First-principles data

crystal & symmetry & functional & remark & energy of mixing from LiF and CsF in the Fm-3m structure [meV/atom] \\
\hline
Li$_{3}$CsF$_{4}$ & #221 & PBE & doubtful: the cell and its end members may not have kept one structure & 576.2 \\